Computed values

Li5Ca3MnN6 (Pnma)
functional: DFT-r2SCAN
cell volume V (Z = 4): 689.4 Å³
volume per atom: 11.49 Å³

N1 P1 U2 (P63/mmc, no. 194)
functional: r²SCAN+rVV10
cell volume V (8 atoms): 146.5 Å³
volume per atom: 18.31 Å³

Hf3 Ni1 Pt2 (P21/m, no. 11)
functional: SevenNet-l3i5 (machine-learned potential)
cell volume V: 216.3 Å³
number of atoms in the cell: 12

Sn2S3Se (Cm)
functional: SevenNet-l3i5+D3(BJ) (machine-learned potential)
cell volume V: 282.9 Å³
number of formula units Z: 2

Nb1 O6 Zr2 (Immm, no. 71)
functional: DFT-PBE
cell volume V: 196.7 Å³
number of formula units Z: 2

NaAg3ZrSe2S2 (Cmm2)
functional: r²SCAN+rVV10
cell volume V: 466.0 Å³
number of formula units Z: 2

RbCuHgF6 (F-43m)
functional: DFT-HSE06
cell volume V (36 atoms): 585.7 Å³

monoclinic AlNbO4
functional: DFT-PBEsol
cell volume V: 282.1 Å³
number of atoms in the cell: 24

WC-type MoN (P-6m2, no. 187)
functional: PET-OMAD-S (machine-learned potential)
cell volume V (Z = 1): 19.79 Å³

UPuO4 (R-3m)
functional: r²SCAN+U
cell volume V (hexagonal axes): 240.7 Å³
number of formula units Z: 3

Pd1 Pt1 Sb1 (F-43m, no. 216)
functional: rSCAN
cell volume V: 238.2 Å³
number of formula units Z: 4

Cl6 Ir1 Na1 Rb2 (P-3m1, no. 164)
functional: DFT-PBEsol
cell volume V (10 atoms): 282.7 Å³